First-principles data

Fm-3m GeTe(100) on Fm-3m PbSe(100) by r²SCAN+rVV10 => work of separation 0.60 J/m², shortest distance across 2.88 Å